DFT results

Ga2Sn (I4/mmm, tetragonal); r²SCAN; permittivity at 633 nm (ε1): -53; permittivity at 633 nm (ε2): 21
MnCoNiZn (F-43m, cubic); r²SCAN; permittivity at 633 nm (ε1): -2.0; permittivity at 633 nm (ε2): 27
YPdAu (I4mm, tetragonal); r²SCAN; permittivity at 633 nm (ε1): -0.58; permittivity at 633 nm (ε2): 8.3
Sr2Ni4InSb3 (P-4m2, tetragonal); r²SCAN; permittivity at 633 nm (ε1): -3.3; permittivity at 633 nm (ε2): 11